With TASK, we obtain for GaAl2As3 (space group I-4m2) (+2% uniaxial strain along [001], other dimensions held) a hole effective mass (harmonic mean over directions) of 0.246 m0.